DFT results

According to DFT-HSE06, the Ta_i defect in α-Si3N4 has a luminescence band width at room temperature for capture of an electron by the defect with charge +2 of 0.53 eV.
At the r2SCAN with HSE06 band edges level, the Zr_Ac defect in tetragonal AcSF in P4/nmm (remark: further charges may be stable) shows a photoluminescence linewidth at room temperature for recombination of a valence-band hole with the defect in charge state 0 of 0.44 eV.
At the r2SCAN with HSE06 band edges level, the Mg_Al defect in monoclinic La4Al2O9 in P2_1/c (Wyckoff position 4e at (0.15, 0.19, 0.62)) (remark: further charges may be stable) shows a luminescence band width at room temperature for capture of an electron by the defect with charge 0 of 0.70 eV.
At the r2SCAN with HSE06 band edges level, In on S's site in LaInS3 in Pnma (site 4c at 0.35 0.25 0.51) (remark: further charges may be stable) shows a photoluminescence linewidth at room temperature for recombination of a valence-band hole with the defect in charge state +2 of 0.36 eV.